Simulation summary

Compound; Symmetry; System; Functional; Result
tetragonal V2CoNi2Si4 (100) surface; No. 107; thickness t = 3.8 Å; MACE-MPA-0 (machine-learned potential); surface energy σ 1.37 J m⁻²
Ruddlesden–Popper Ca3Mn2O7; No. 36; -; r2SCAN+U; "elastic stiffness constant C11 270 GPa; elastic stiffness constant C12 140 GPa; elastic stiffness constant C13 117 GPa; elastic stiffness constant C22 253 GPa; elastic stiffness constant C23 101 GPa; elastic stiffness constant C33 250 GPa"
triclinic TeBr; No. 2; at the lattice parameters of TeI; DFT (LDA); calculated E_gap 0.66 eV
tetragonal LaCo2SbAs; No. 129; -; DFT (r2SCAN); "plasma energy ħω_p 3.62 eV; vF,rms 4.78 ×10⁵ m/s; bulk resistivity × electron mean free path 18.9 ×10⁻¹⁶ Ω m²; minimum plasma energy ħω_p 1.99 eV; maximum plasma frequency 4.21 eV; product of bulk resistivity and mean free path (ρ0λ) along the optimal axis 13.9 ×10⁻¹⁶ Ω m²"